DFT results

Nb2V5Mo5 (C2/m), neutral Mo-on-Nb antisite, 36-atom cell by HSE12s -> density of states within about 0.4 eV of the Fermi level 0.715 states/eV per atom
Sr3SiO (Imma), holes by r2SCAN+SOC (remark: The undoped crystal's own electrons and holes change the coefficient by 10 μV/K or more up to 10¹⁸ per cm³ at 600 K and up to 10¹⁹ at 900 K, and the second set's often at heavier doping and lower temperature too. Those values hang on the gap, and on giving electrons and holes the same relaxation time. r2SCAN usually makes a gap too narrow. HSE06 gives these bands a gap of 0.58 eV) -> Seebeck coefficient at 600 K (doping 1e+18 per cm³) 335 μV/K, Seebeck coefficient at 600 K (doping 1e+19 per cm³) 310 μV/K, Seebeck coefficient at 600 K (doping 1e+20 per cm³) 151 μV/K, Seebeck coefficient at 600 K (doping 1e+21 per cm³) 53 μV/K
La4Se7S (P1) by an optimally tuned hybrid (PBE-based) -> tuned share of exact exchange at short range 32.6 %, spread of the Wannier function that it's tuned on 2.92 Å²
Ta2SnO6 (C2/m), (010) surface, 7.7 Å film by LDA (remark: doubtful: it includes the strain energy of another functional's geometry) -> surface energy 0.8 J/m2
Sc2InC (R3m) by PET-OMAD-S (machine-learned potential) (remark: without LO-TO splitting) -> highest zone-center phonon 508 cm-1
cubic FeSi(110)/spinel MgSc2S4(110) interface by r2SCAN+rVV10 -> work of separation 1.15 J/m², shortest distance across 2.21 Å, interface dipole 1.17 eV
TlSnBr3 (R3c, No. 161) by r2SCAN+rVV10 shifted to the HSE06 gap -> refractive index at long wavelengths 2.25, electronic permittivity 5.04, refractive index at 589 nm 2.39, birefringence at long wavelengths 0.064, birefringence at 589 nm 0.073, Abbe number 11
LaMgNiFeO6 (Pc, No. 7) by r2SCAN+U -> magnetic moment 0.5 μB/atom
CsBaPSe4 (P21/m, No. 11) by r2SCAN+rVV10 -> quadrupole coupling size (Ba) 36.1 MHz, highest NQR line (Ba) 18.5 MHz, field gradient Vzz (P) 1.29 ×10²¹ V/m², field gradient's asymmetry (P) 0.23
YPdZnGe2 (I-4m2, No. 119), neutral antisite Ge on the Pd sublattice, relative to the pure elements, supercell of 25 atoms by r2SCAN+D3(BJ) (remark: doubtful: it includes the strain energy of another functional's geometry) -> formation energy 3.1 eV
NaGa(SeO3)2 (Pnma, No. 62) by r2SCAN -> electron mass (along b) 0.48 m_e, electron mass (along c) 0.78 m_e, electron mass (along a) 1.5 m_e
Cd5TeS4 (R3m) by r2SCAN+rVV10 -> electrons per atom (filled shells, Cd 4d) 10, band centre from the valence band top (filled shells, Cd 4d) -8.84 eV, electrons per atom (filled shells, Te 5s) 1.9, band centre from the valence band top (filled shells, Te 5s) -11.15 eV, electrons per atom (filled shells, Te 5p) 5.1, band centre from the valence band top (filled shells, Te 5p) -2.35 eV